First-principles data

Ba2TaVN6 (Amm2) by HSE06 (remark: doubtful: the cell and its end members may not have kept one structure) → energy relative to the composition-weighted average of BaVN3 and BaTaN3 in their Cmcm forms 14.07 meV atom⁻¹